Simulation summary

Cs3PO4 [R3m] by DFT (PBEsol) => unit-cell volume (hexagonal axes, Z = 3) 523.7 Å³, volume per atom 21.82 Å³
Be₃Cd₄SeTe₆ [Cm, #8] by PET-MAD-S 1.6 (machine-learned potential) => unit-cell volume 792.7 Å³, number of formula units Z 2
Ni [Fm3̄m, #225] by SevenNet-0 (machine-learned potential) => unit-cell volume (4 atoms) 43.04 Å³
InLiSeTe [R3m, #160] by PET-OMat-S (machine-learned potential) => unit-cell volume (hexagonal axes) 370.5 Å³, number of formula units Z 3